{"compound": "Sc2CsRbS4", "space_group": "P-6m2", "method": "r2SCAN", "lowest optical phonon frequency at Γ (imaginary shown as negative) [cm^-1]": 54.85, "average ε∞": 5.214, "directionally averaged long-wavelength refractive index": 2.283, "birefringence n∥ − n⊥ relative to the optic axis": -0.250}
{"compound": "SiGe4C", "space_group": "P3m1", "system": "uniaxially strained by +2.25% along [1-100], zero transverse strain", "method": "PET-MAD-S 1.6 (machine-learned potential)", "lowest optical phonon frequency at Γ (imaginary shown as negative) [cm^-1]": 67.62}
{"compound": "PbCdSn2Se4", "space_group": "C2/m", "method": "HSE06", "lowest optical phonon frequency at Γ (imaginary shown as negative) [cm^-1]": 20.44}
{"compound": "AlTlSSe", "space_group": "Pm", "method": "rVV10", "lowest optical phonon frequency at Γ (imaginary shown as negative) [cm^-1]": 28.37}